compound & space group & expt. & method & result \\
\hline
palladium gold hydride Pd₆AuH₃ & P1, no. 1 & - & r²SCAN & energy above hull 0.0 meV/atom; cohesive energy 3.60 eV/atom; states at Fermi level 0.28 per eV per atom; unenhanced Sommerfeld coefficient 6.6 mJ/(mol K²); density 11.82 g/cm³; formation energy with spin-orbit coupling -0.096 eV/atom \\
AlB₂N₂P & I-4m2, no. 119 & - & GGA-PBEsol & entropy at 298.15 K 55.050 J/(mol K) \\
caesium iodate (CsIO3) & Pmn2₁, no. 31 & CsIO3 (phase not stated): standard entropy 40 cal/(mol K) (298 K) & r²SCAN & vibrational entropy (50 K) 29.5 J/(mol K); vibrational entropy (100 K) 69.5 J/(mol K); vibrational entropy (200 K) 125.0 J/(mol K); vibrational entropy (298 K) 164.0 J/(mol K); vibrational entropy (600 K) 241.5 J/(mol K); vibrational entropy (1000 K) 302.5 J/(mol K) \\
Sr₂V₂OF₁₀ & Cmce, no. 64 & - & r²SCAN+U & energy above hull 8 meV/atom; states at Fermi level 0.42 per eV per atom; unenhanced Sommerfeld coefficient 14.8 mJ/(mol K²); density 3.92 g/cm³ \\
Ba-Sr-Ca compound BaSr₇Ca₅ & Imm2, no. 44 & - & r²SCAN & energy above hull 49 meV/atom; cohesive energy 1.89 eV/atom; states at Fermi level 0.96 per eV per atom; unenhanced Sommerfeld coefficient 29.4 mJ/(mol K²); density 2.22 g/cm³ \\
Sr₂NiTeO₆ & I4/m, no. 87 & - & r²SCAN+U & vibrational entropy (50 K) 16 J/(mol K); vibrational entropy (100 K) 60 J/(mol K); vibrational entropy (200 K) 150 J/(mol K); vibrational entropy (298 K) 223 J/(mol K); vibrational entropy (600 K) 376 J/(mol K); vibrational entropy (1000 K) 498 J/(mol K) \\
niobium nickel carbide Nb₃Ni₃C & Fd-3m, no. 227 & - & r²SCAN & energy above hull 87 meV/atom; cohesive energy 6.17 eV/atom; states at Fermi level 0.90 per eV per atom; unenhanced Sommerfeld coefficient 14.77 mJ/(mol K²); density 8.56 g/cm³ \\
Ta-Mn-Fe compound Ta₃MnFe₈ & R3m, no. 160 & - & r²SCAN & energy above hull 0.0 meV/atom; cohesive energy 5.47 eV/atom; states at Fermi level 0.57 per eV per atom; unenhanced Sommerfeld coefficient 16.0 mJ/(mol K²); density 10.94 g/cm³; formation energy with spin-orbit coupling -0.104 eV/atom \\